First-principles data

* BaSrPtGe in R3m, No. 160: r2SCAN+rVV10 absorption cross section per unit volume of a small sphere in water from 400 to 700 nm 36 μm²/μm³, absorption cross section per unit volume of a small sphere in water from 700 to 1350 nm 8.3 μm²/μm³
* BaB2Se4 in Cccm, interstitial Se, in the growth that favours it most: r2SCAN+rVV10 with HSE06 band edges defect formation energy at the valence band maximum (q = +2) -0.34 eV, defect formation energy at the valence band maximum (q = +1) 0.41 eV, defect formation energy at the valence band maximum (q = 0) 0.87 eV, defect formation energy at the valence band maximum (q = -1) 3.15 eV, defect formation energy at the valence band maximum (q = -2) 6.00 eV
* Y6Rh5Ga in C2/m, No. 12: HSE density of electronic states g(E) within roughly 0.4 eV on either side of the Fermi level 0.432 states/eV per atom
* AgNiF6 in P21/c: r2SCAN+U root-mean-square displacement of Ag along one axis at 298 K 0.078 Å, root-mean-square displacement of Ni along one axis at 298 K 0.077 Å, root-mean-square displacement of F along one axis at 298 K 0.112 Å